r2SCAN run on orthorhombic Cr3 O3 S2 Sr2 [Pbam, #55] (remark: another spin order may be lower) finished: magnetic moment = 12.0 μB/formula unit
SCAN+rVV10 run on monoclinic O4 Rb4 Rh1 [C2/m, #12] (remark: another spin order may be lower) finished: magnetic moment = 3.00 μB/formula unit
PBEsol run on Pb7Te6I2 [P-1] finished: magnetic moment = 0.00 μB/formula unit
SCAN run on orthorhombic B1 Co2 Mn1 [Pnma, #62] finished: magnetic moment = 5.72 μB/formula unit
r2SCAN+rVV10 run on orthorhombic Ca1 Zn2 [Imma, #74] finished: magnetic moment = 0.00 μB/formula unit
r2SCAN run on monoclinic Br6 Li3 Sc1 [C2/m, #12] finished: magnetic moment = 0.00 μB/formula unit
r2SCAN+U run on Na2PbCoO4 [I-4] finished: magnetic moment = 3.00 μB/formula unit
PBEsol+SOC run on tetragonal Mg1 Ni12 Si3 [P4/mmm, #123] (remark: another spin order may be lower) finished: magnetic moment = 1.09 μB/formula unit
GAM run on rhombohedral Co3 Mn1 [R-3m, #166] finished: magnetic moment = 8.95 μB/formula unit
r2SCAN+rVV10 run on triclinic Nb1 S3 Se1 [P1, #1] finished: magnetic moment = 0.00 μB/formula unit
r2SCAN+rVV10 run on rhombohedral Cu1 K1 Rh2 Se4 [R3m, #160] finished: magnetic moment = 0.00 μB/formula unit
r2SCAN run on orthorhombic Ga1 Tb1 [Cmcm, #63] (remark: 4f moments left out) finished: magnetic moment = 0.25 μB/formula unit
r2SCAN run on PdCuAu [P4/mmm] finished: magnetic moment = 0.00 μB/formula unit
HSEsol run on Li3SbNi2O6 [C2/c] (remark: another spin order may be lower) finished: magnetic moment = 4.00 μB/formula unit
PBEsol run on Ni3Ga [Pm-3m] finished: magnetic moment = 0.59 μB/formula unit
r2SCAN run on HfTi3N4 [Pm-3m] finished: magnetic moment = 0.00 μB/formula unit